Simulation summary

compound; space group; case; functional; remark; result; measured
BaTi₂O₅; Cmcm, no. 63; -; r2SCAN; -; "mass density 5.06 g/cm³; energy above the lowest-energy combination of other phases 137 meV per atom; crystal binding energy relative to isolated atoms 6.46 eV atom⁻¹"; BaTi2O5 (monoclinic, C2): density = 5.2 g/cm³ (single crystal)
Mn2ZnGa; I4/mmm; -; r2SCAN; -; mass density 7.24 g/cm³; -
Sb₃AsO₆; P2₁, no. 4; -; r2SCAN+rVV10; -; "mass density 5.49 g/cm³; energy above the lowest-energy combination of other phases 21 meV per atom; crystal binding energy relative to isolated atoms 4.25 eV atom⁻¹"; -
WB31N32; C2; -; r2SCAN+rVV10; -; "mass density 2.69 g/cm³; crystal binding energy relative to isolated atoms 6.84 eV atom⁻¹"; -
Y₂Ni₂Cu₁₅; C2/m, no. 12; -; r2SCAN; -; "mass density 8.24 g/cm³; energy above the lowest-energy combination of other phases 5 meV per atom; crystal binding energy relative to isolated atoms 4.13 eV atom⁻¹; D(EF) 0.32 per eV per atom"; -
W₂Nb; Cmcm, no. 63; -; r2SCAN; -; "mass density 15.45 g/cm³; mean distance to the closest neighbouring atom 2.738 Å; lattice constant a 3.201 Å; lattice constant b 13.64 Å; lattice parameter c 4.534 Å; average distance from the Nb site to its 8 nearest neighbors 2.794 Å"; -
MnFeGa₁₂; Pm, no. 6; -; r2SCAN; -; mass density 6.57 g/cm³; -
Y₃Co₂Ga₉; Immm, no. 71; -; r2SCAN; -; "mass density 7.00 g/cm³; energy above the lowest-energy combination of other phases 30 meV per atom; crystal binding energy relative to isolated atoms 3.93 eV atom⁻¹; D(EF) 0.19 per eV per atom"; -
Zn₃TeSe₂O₄; P2₁, no. 4; -; r2SCAN+rVV10; -; "mass density 5.34 g/cm³; energy above the lowest-energy combination of other phases 58 meV per atom; crystal binding energy relative to isolated atoms 3.56 eV atom⁻¹"; -
CaHgPb; P6₃/mmc, no. 194; -; r2SCAN; -; mass density 8.70 g/cm³; -
Sc₂Co₂Cu; P4/mbm, no. 127; -; r2SCAN; -; mass density 5.83 g/cm³; -
Sr2Ag4InBi3; P-4m2; -; r2SCAN+rVV10; -; mass density 8.33 g/cm³; -
Ag₂(O₂)F₃; P1̄, no. 2; -; r2SCAN; -; mass density 5.20 g/cm³; -
Mg₃Hf₄ZrN₈; P4̄m2, no. 115; -; revTPSS; -; "mass density 9.11 g/cm³; D(EF) 0.14 per eV per atom"; -
Ag₃PdF₆; Fmmm, no. 69; -; r2SCAN; -; mass density 5.90 g/cm³; -
Ti₂Pd₃; Cmcm, no. 63; -; r2SCAN; -; "mass density 8.93 g/cm³; energy above the lowest-energy combination of other phases -1 meV per atom; crystal binding energy relative to isolated atoms 4.94 eV atom⁻¹; D(EF) 0.67 per eV per atom"; -
Sr₆AgN; C2/m, no. 12; -; r2SCAN; -; "mass density 3.340 g/cm³; mean distance to the closest neighbouring atom 2.713 Å; lattice constant a 7.480 Å; lattice constant b 12.50 Å; lattice parameter c 7.169 Å; β angle of the conventional unit cell 106.1 deg"; -
TaVAl₂; I4/mmm, no. 139; -; r2SCAN; elastically unstable; mass density 7.74 g/cm³; -
Ag2CdSiS4; Pmn21; -; r2SCAN; -; "mass density 4.52 g/cm³; energy above the lowest-energy combination of other phases -13 meV per atom; crystal binding energy relative to isolated atoms 3.49 eV atom⁻¹"; -
C₆H₉N₃S₃; P6₃/m, no. 176; -; r2SCAN+rVV10; -; mass density 1.66 g/cm³; -
BaPt₅; P6/mmm, no. 191; -; r2SCAN; -; "mass density 15.89 g/cm³; mean distance to the closest neighbouring atom 2.779 Å; lattice constant a 5.582 Å; lattice parameter c 4.309 Å; average first-shell bond length around the Pt site 2.724 Å"; density = 16.21 g/cm³ (CaCu5 type, X-ray density, X-ray powder diffraction), a = 5.505, c = 4.342 Å (CaCu5 type, quenched high-temperature phase)
amorphous BaO/Al₂O₃-doped HfO₂ (12.6 mol% BaO and 4.7 mol% Al₂O₃); -; -; r2SCAN+rVV10; a learned potential made the glass; "ρ 8.264 g/cm³; modulus of elasticity in tension 117.032 GPa; mean coordination of the cations 6.302; bond length averaged over all bonds 2.197 Å; ΔEf -3.642 eV atom⁻¹"; -
MnFeF₆; C2/c, no. 15; -; r2SCAN+U; -; mass density 3.70 g/cm³; -
Sc2In2N3; P-3m1; -; r2SCAN; -; "mass density 5.65 g/cm³; energy above the lowest-energy combination of other phases 391 meV per atom; crystal binding energy relative to isolated atoms 4.77 eV atom⁻¹; D(EF) 0.16 per eV per atom"; -
K₃DyF₆; P2₁/c, no. 14; -; r2SCAN; -; "mass density 3.54 g/cm³; energy above the lowest-energy combination of other phases 27 meV per atom"; -
Ca₃WInAs₅; Cm, no. 8; -; r2SCAN; -; "mass density 5.29 g/cm³; energy above the lowest-energy combination of other phases 122 meV per atom; crystal binding energy relative to isolated atoms 3.85 eV atom⁻¹; D(EF) 0.12 per eV per atom"; -
BiGaTiS₅; P3, no. 143; -; r2SCAN+rVV10; -; "mass density 4.53 g/cm³; energy above the lowest-energy combination of other phases 50 meV per atom; crystal binding energy relative to isolated atoms 4.15 eV atom⁻¹; D(EF) 0.02 per eV per atom"; -
Cu4Bi2O; P21/m; -; r2SCAN+rVV10; -; "mass density 9.70 g/cm³; energy above the lowest-energy combination of other phases 78 meV per atom; crystal binding energy relative to isolated atoms 3.74 eV atom⁻¹; D(EF) 0.27 per eV per atom"; -
Na2MoO4; Fd-3m; -; r2SCAN; -; "mass density 3.67 g/cm³; energy above the lowest-energy combination of other phases -103 meV per atom; crystal binding energy relative to isolated atoms 4.97 eV atom⁻¹"; density = 3.6 g/cm³ (cubic, H1_1 type)
ordered Ti₀.₅Zr₀.₅Zn; Fm3̄m, no. 225; -; r2SCAN; -; "mass density 6.660 g/cm³; mean distance to the closest neighbouring atom 2.796 Å; lattice constant a 6.456 Å; average distance from the Ti site to its 8 nearest neighbors 2.796 Å"; -
Nb49Ge15; P1; no spin; r2SCAN; -; "mass density 8.33 g/cm³; crystal binding energy relative to isolated atoms 6.15 eV atom⁻¹; D(EF) 0.679 per eV per atom"; -
Rb₄Sc₃O₆; P3̄m1, no. 164; -; r2SCAN+rVV10; -; "mass density 4.37 g/cm³; energy above the lowest-energy combination of other phases 94 meV per atom; crystal binding energy relative to isolated atoms 5.23 eV atom⁻¹; D(EF) 0.17 per eV per atom"; -